At the r2SCAN level, rhombohedral PdCu [R-3m, rhombohedral] shows a mean linear expansion coefficient α at room temperature of 13.03 ppm/K, a linear thermal expansion coefficient perpendicular to the c axis at room temperature of 13.16 ppm/K, a linear thermal expansion coefficient parallel to the c axis at room temperature of 12.76 ppm/K, a thermodynamic Grüneisen parameter γ<sub>th</sub> at room temperature of 2.270, an isobaric heat capacity at room temperature of 49.38 J/(mol K) and a S_298.15 of 70.16 J/(mol K).